Calculations on an ordered Mg0.5Cd0.5S0.5Te0.5(11-20) slab [R3m] (thickness t = 4.3 Å) with HSE06 hybrid DFT yield a computed smallest direct gap of 3.424 eV.

With r²SCAN+rVV10, we obtain for LaInO3 (010) (orthorhombic perovskite type) covered by Pd (111) a spacing of 1.86 Å.

Calculations on electron transport in ordered Mg0.5Zn0.5Se0.5S0.5 [P3m1] with r²SCAN+SOC yield a Seebeck coefficient at 900 K (doping 1e+18 per cm³) of -438 μV/K, a Seebeck coefficient at 900 K (doping 1e+19 per cm³) of -246 μV/K and a Seebeck coefficient at 900 K (doping 1e+20 per cm³) of -92 μV/K.

Calculations on a Ti15S28(0001) slab [P312] with r²SCAN+D4 yield a surface energy of 0.12 J/m2.

With r2SCAN meta-GGA, we obtain for Li2(BF4)F [I41/amd] an electron effective mass of 0.72 m_e.

Calculations on YSc3O6 [P21/m] with r²SCANh yield a volume of 11.4 Å³/atom.

With r²SCAN+rVV10, we obtain for a CuInTe2 (001) [I-42d]/InGaSb2 (001) [P-4m2] [zincblende (100)] junction, fit 3 a shortest distance across of 2.53 Å.

Calculations on a K (100) [Im-3m]/LiCl (100) [Fm-3m] junction with r²SCAN+rVV10 (remark: this method failed a lab check: work of separation) yield a work of separation of 0.110 J/m².

Calculations on BaSb2O4 [R-3m] with SevenNet-0+D3(BJ) (machine-learned potential) (remark: without LO-TO splitting) yield a highest zone-center phonon of 710 cm-1.

With r2SCAN meta-GGA, we obtain for Y2MnRh4As3 [P-4m2] a nearest neighbours (Rh–As) of 2.36 Å, a nearest neighbours (Mn–Rh) of 2.47 Å and a nearest neighbours (Y–As) of 3.10 Å.

With DFT-LDA, we obtain for HfZrCo2Au2Zn2 [P-4m2] a magnetic moment of 0.11 μB/atom.

With r2SCAN meta-GGA, we obtain for TiVMoPt [F-43m] an elastic constant (C11) of 327 GPa, an elastic constant (C12) of 146 GPa and an elastic constant (C44) of 83.3 GPa.